RhLiCs₂F₆ in Fm3̄m, #225 by DFT-LDA -> unit cell volume (40 atoms) 577.5 Å³
AuBr₃ in P2₁/c, #14 by r2SCAN+rVV10 -> unit cell volume 950.1 Å³, number of atoms in the cell 32, volume per atom 29.69 Å³
BAsO₃ in Cc, #9 by r²SCAN -> unit cell volume 258.2 Å³, number of formula units Z 4, volume per atom 12.91 Å³
TaAgK₂Se₄ in Fddd, #70 by r²SCAN -> unit cell volume 1984 Å³, number of formula units Z 8
InPOTeSe₂ in P1, #1 by r²SCAN -> unit cell volume 168.2 Å³, number of formula units Z 1
ThLiAs in I4/mmm, #139 by r²SCAN -> unit cell volume 272.9 Å³, number of atoms in the cell 12, volume per atom 22.74 Å³
Sn₂KS₄ in C2/m, #12 by r²SCAN -> unit cell volume (Z = 2) 383.7 Å³
GaP in R3̄m, #166 by RPBE+D3 -> unit cell volume (hexagonal axes, Z = 6) 253.1 Å³, volume per atom 21.09 Å³
Hg₃Tl₂S₄ in C2/c, #15 by AM05 -> unit cell volume 973.1 Å³, number of formula units Z 4
AgCo2NiF8 in Cmmm by r2SCAN+rVV10 (remark: not the ground state) -> unit cell volume 289.4 Å³, number of atoms in the cell 24
Cu₃NaS₂ in R3̄m, #166 by GGA-PBEsol -> unit cell volume (hexagonal axes, 18 atoms) 292.4 Å³
Al₆Cu₆Ti in Immm, #71 by r²SCAN -> unit cell volume (26 atoms) 351.4 Å³
Na₂S in P6₃/mmc, #194 by MACE-MPA-0 (machine-learned potential) -> unit cell volume 125.3 Å³, number of atoms in the cell 6
epsilon-FeSi-type NiSi by WC -> unit cell volume 89.74 Å³, number of atoms in the cell 8
PbCaOPo in P4/nmm, #129 by r²SCAN -> unit cell volume 212.4 Å³, number of formula units Z 2
Mg2SnSiN4 in I-42m by r²SCAN -> unit cell volume 193.0 Å³, number of formula units Z 2